Calculated properties

According to r2SCAN+rVV10, monoclinic C8H10N8O4Zn2 (C2/c) has an average net Bader charge per Zn atom of 1.29 e, an average net Bader charge per C atom of 1.11 e, an average net Bader charge per O atom of -1.27 e, an average net Bader charge per N atom of -1.11 e and an average net Bader charge per H atom of 0.25 e. At the r²SCAN level, monoclinic GeSiON2 (Cm) shows an elastic modulus c44 of 48.9 GPa, an elastic modulus c55 of 121 GPa, an elastic modulus c66 of 63.5 GPa, an elastic modulus c15 of -1.8 GPa, an elastic modulus c25 of 2.2 GPa and an elastic modulus c35 of 0.9 GPa. At the vdW-DF2 level, lanthanum-site yttrium (Y_La) in orthorhombic Al3ZnPd4La2 (C222) (substituted fraction x = 1/8) (remark: doubtful: it includes the strain energy of another functional's geometry) shows an energy of substitution of 0.3 eV. At the a dielectric-dependent hybrid with spin–orbit coupling level, AgSbO3/NaSbO3 on LaAl0.5Ga0.5O3(001) (remark: this method failed a lab check: barrier for electrons) shows a conduction band offset (NaSbO3 relative to AgSbO3) of 1.10 eV. At the r2SCAN+rVV10 level, monoclinic ZrYSe3 (C2) shows an elastic modulus c11 of 118 GPa, an elastic modulus c12 of 28.6 GPa, an elastic modulus c13 of 34.1 GPa, an elastic modulus c22 of 113 GPa, an elastic modulus c23 of 34.8 GPa and an elastic modulus c33 of 81.5 GPa. According to r²SCAN, orthorhombic Al2SrS4 (Fddd) (for T = 600 K) has a median speed of heat-carrying phonons along the highest-κ direction of 2.2 km/s and a median phonon lifetime (heat-carrying modes, κ_max direction) of 7.7 ps. According to r²SCAN, monoclinic RuZnLaSrO6 (Pc) (for T = 300 K) has a wavenumber below which vibrational modes carry 50% of the heat current of 50 1/cm and a wavenumber below which vibrational modes carry 90% of the heat current of 175 1/cm. According to r²SCAN, cubic InRhRuSc (F-43m) has an absorption cross section per particle volume (C_abs/V) for a small sphere immersed in water, 400 to 700 nm of 14 μm²/μm³ and an absorption cross section per particle volume (C_abs/V) for a small sphere immersed in water, 700 to 1350 nm of 6.6 μm²/μm³. According to r²SCAN, triclinic Ru2Sr5N7 (P-1) has a density-of-states mass of conduction electrons of 4.9 m_e, an effective density of states in the conduction band at 300 K of 2.7e+20 per cm³, a ΔE to next CB (same spin) of 0.00 eV, a hole effective mass of 5.4 m_e, a hole DOS mass m_dh of 5.4 m_e and an effective valence band density of states (300 K) of 3.1e+20 per cm³. At the r²SCAN level, monoclinic La3Si2O7Cl3 (P21) (remark: signs depend on the cell's orientation) shows a piezoelectric constant d34 of -5.5 pC/N and a piezoelectric constant d36 of 3.6 pC/N. At the r²SCAN level, orthorhombic In7Cu5Ca (Imm2) shows an absorption cross section per particle volume (C_abs/V) for a small sphere immersed in water, 400 to 700 nm of 10 μm²/μm³ and an absorption cross section per particle volume (C_abs/V) for a small sphere immersed in water, 700 to 1350 nm of 2.7 μm²/μm³. According to r²SCAN, tetragonal Pt2PdMg3 (P4/mmm) has a D(E_F) of 0.20 per eV per atom.